First-principles data

compound  space group  functional  result
Sc3Zr3CuTe2  P-62m  r²SCAN  Vzz at the Sc nucleus -2.17 ×10²¹ V/m²; EFG asymmetry (Sc) 0.06; unsigned quadrupole coupling constant (QCC) of Sc 11.5 MHz; frequency of the uppermost Sc NQR line 2.47 MHz; Vzz at the Zr nucleus -5.85 ×10²¹ V/m²; EFG asymmetry (Zr) 0.69
La4AuSn  P21/m  r²SCAN  Vzz at the Sn nucleus 2.56 ×10²¹ V/m²